First-principles data

Ca2ThTe4 in Cmmm | PBEsol | cell volume V 496.0 Å³ | number of formula units Z 2 | volume per atom 35.43 Å³
NaLiTaNbO6 in C2 | MACE-MPA-0 (machine-learned potential) | unit cell volume (20 atoms) 270.9 Å³
AlZr2 in Cmcm | r2SCAN | cell volume (12 atoms) 248.0 Å³
diamond (carbon) | PBEsol | unit cell volume (8 atoms) 44.84 Å³
V2AlC in R-3m | PET-OMAD-S (machine-learned potential) | unit cell volume (hexagonal axes) 141.6 Å³ | number of atoms in the cell 12 | volume per atom 11.80 Å³
InAg2Gd in Pm-3m | PBEsol | volume of the unit cell (16 atoms) 340.8 Å³ | volume per atom 21.30 Å³
Nb2VAlB8 in P6/mmm | r2SCAN | unit-cell volume 104.4 Å³ | number of atoms in the cell 12
Nb8TiZr7O24N8 in P1 | HSE06 | volume of the unit cell (48 atoms) 528.0 Å³